SrSnS₃ (Pnma)
functional: AMSET without the carriers' screening of phonons (r²SCAN's bands fitted to HSE06's, with spin-orbit coupling)
Fröhlich scattering fraction for holes in the impurity-free crystal at 900 K: 98 %
p-type power factor anisotropy at 900 K (AMSET, best-axis peak over worst-axis value at the same doping): 11.1
maximum p-type power factor along the best axis at 900 K from AMSET: 9.3 μW/(cm K²)
AMSET-predicted p-type electrical conductivity at a carrier density of 10¹⁹ cm⁻³ and T = 900 K: 4 S/cm
hole mobility at p = 10¹⁹ cm⁻³ and 900 K (AMSET): 3 cm²/(V s)